Task: estimate the LDA result for KHgN3O6 [R3, #146] (remark: doubtful).
Answer: hole mass (harmonic mean over directions) 1.413 m_e

Q: What does r²SCAN give for Cs5AgO2Te [P4/mmm, #123] (remark: doubtful)?
A: The hole mass (harmonic mean over directions) is 1.774 m_e.

Q: What does GGA-PBEsol give for the barium zirconium hafnium oxide BaZrHf2O7 [C2, #5] (keeping the BaZrTi2O7 lattice) (remark: doubtful)?
A: The hole mass (harmonic mean over directions) is 2.211 m_e.

Task: estimate the HSE result for SrN3I [P21/m] (remark: doubtful).
Answer: hole mass (harmonic mean over directions) 0.827 m_e

Task: estimate the r2SCAN+D3(BJ)-ATM result for Ge2H4O2SSe [Pc, #7] (under 1 GPa).
Answer: hole mass (harmonic mean over directions) 1.010 m_e

Task: estimate the r2SCAN+rVV10 result for HgPbS2 [P-4m2] (remark: doubtful).
Answer: hole mass (harmonic mean over directions) 0.890 m_e

Q: What does r2SCAN+SOC give for Ca6SnSiNF [F-43m, #216]?
A: The hole mass (harmonic mean over directions) is 0.090 m_e.

Q: What does r²SCAN give for TiGeO4 [P2_1, #4] ((2,2) superlattice) (remark: doubtful)?
A: The hole mass (harmonic mean over directions) is 2.974 m_e.

Q: What does rVV10 give for CH4N2Se [P-421m] (remark: doubtful)?
A: The hole mass (harmonic mean over directions) is 2.028 m_e.

Task: estimate the mBJ result for Y3Sc3Ta2O14 [C2].
Answer: hole mass (harmonic mean over directions) 2.224 m_e

Task: estimate the mTASK result for the strontium calcium zirconium oxide SrCaZr2O6 [P4/mmm, #123] (remark: doubtful).
Answer: hole mass (harmonic mean over directions) 1.331 m_e

Q: What does HISS+SOC give for MgLi2SiSe4 [I-42m] (remark: doubtful)?
A: The hole mass (harmonic mean over directions) is 1.103 m_e.

Task: estimate the mTASK result for CaMg2NAs [P4/mmm, #123].
Answer: hole mass (harmonic mean over directions) 0.282 m_e and median energy of the optical transitions 5.512 eV

Q: What does rVV10 give for C6H6In2F2O4 [P-1] (at 0.5 GPa) (remark: doubtful)?
A: The hole mass (harmonic mean over directions) is 3.137 m_e.

Task: estimate the GGA-PBEsol result for the rubidium thallium iodide RbTlI2 [R-3m, #166] (remark: doubtful: it relaxed to a cell whose proportions differ from the given one's by over 8%).
Answer: hole mass (harmonic mean over directions) 1.253 m_e, shear modulus (Hill average) 5.96 GPa, Young's modulus (Hill average) 15.70 GPa, Poisson's ratio (Hill average) 0.316, longitudinal speed of sound in a polycrystal 2.096 km/s and transverse speed of sound in a polycrystal 1.087 km/s

Task: estimate the PBEsol+D3 result for Xe [Fm-3m, #225] (under 2 GPa).
Answer: hole mass (harmonic mean over directions) 0.844 m_e